Compound; Symmetry; Method; Remark; Result
WSnS3Se; P3m1, #156; rev-vdW-DF2; -; volume of the conventional unit cell (6 atoms) 126.2 Å³
YMn2Sn2; Fmmm, #69; SevenNet-l3i5 (machine-learned potential); -; volume of the conventional unit cell (Z = 4) 414.6 Å³
Ga6N5As; Cm; GFN1-xTB (tight binding); -; "volume of the conventional unit cell 349.9 Å³; number of formula units Z 2"
MgAl2GeN4; I-42m, #121; PBEsol; -; "volume of the conventional unit cell 177.5 Å³; number of atoms in the cell 16"
La2CCl2; P-3m1, #164; HSE06+D3(BJ); -; "volume of the unit cell (5 atoms) 124.6 Å³; volume per atom 24.91 Å³"
Ga7Ge2; Cmce; r2SCAN; -; "cell volume 1410 Å³; number of formula units Z 8"
MgCuO2; Pm, #6; PBE; -; "volume of the unit cell 198.6 Å³; number of formula units Z 4"
CdHgS2; P-4m2, #115; PBEsol; -; "cell volume 100.6 Å³; number of formula units Z 1"
Li2CuTaSe2S2; Fmm2, #42; HSE06; -; "cell volume 712.9 Å³; number of formula units Z 4"
BaNbSb2; I4/mmm, #139; PBEsol; -; "volume of the unit cell 462.5 Å³; number of atoms in the cell 16"
KBaSb; P6_3/mmc, #194; r2SCAN; -; "unit cell volume (Z = 2) 234.7 Å³; volume per atom 39.11 Å³"
Na6O(PO4)I; F-43m; r2SCAN; -; "unit cell volume 847.6 Å³; number of atoms in the cell 52"
Pb3WO6; R3, #146; r2SCAN; -; volume of the unit cell (hexagonal axes, 30 atoms) 477.3 Å³
bct tin; I4/mmm, #139; r2SCAN; doubtful; volume of the conventional unit cell (2 atoms) 54.25 Å³
GeSnO4; Cmmm; PBEsol; -; "unit-cell volume 129.5 Å³; number of formula units Z 2"
Ni3In2Sn3; R-3m, #166; WC; -; "unit-cell volume (hexagonal axes) 451.3 Å³; number of atoms in the cell 24"
MnCo; Pnma; PBEsol; -; unit-cell volume (8 atoms) 80.08 Å³
PbMg2ZnSe4; Pm, #6; r2SCAN; -; "cell volume V (8 atoms) 223.5 Å³; volume per atom 27.94 Å³"
La2AuSb4; P-4m2; PBEsol; -; conventional cell volume (Z = 1) 195.8 Å³
SrCa3Ag4; P4/mmm, #123; PBEsol; -; unit cell volume (8 atoms) 201.8 Å³
Bi2(SeO4)(TeO3)2; C2/c; r2SCAN; -; unit-cell volume (Z = 4) 933.6 Å³
CsCdInTe3; C2/c, #15; r2SCANh; -; volume of the conventional unit cell (Z = 16) 3948 Å³
WMo3N4; P3m1, #156; r2SCAN; -; unit-cell volume (8 atoms) 93.69 Å³
ZrSe; Cmcm; mBEEF; -; "conventional cell volume 157.5 Å³; number of formula units Z 4; volume per atom 19.69 Å³"